- Mn2Rh4PtAlB2 (P4/mbm): r2SCAN magnetic moment per formula unit 0.00 μB
- Co2PdNi3 (P3m1): LDA (remark: another spin order may be lower) magnetic moment per formula unit 5.53 μB
- Sc2NiSi2 (C2/m): r2SCAN magnetic moment per formula unit 0.64 μB
- ThMn2Si2 (I4/mmm): r2SCAN magnetic moment per formula unit 0.00 μB
- NbGe (P213): r2SCAN magnetic moment per formula unit 0.00 μB
- HSCl (No. 81): r2SCAN+D4 magnetic moment per formula unit 0.00 μB
- BaBi3 (Pm-3m): r2SCAN magnetic moment per formula unit 0.00 μB
- Sr2RuTlO6 (No. 225): PBEsol (remark: not the ground state) magnetic moment per formula unit 3.0 μB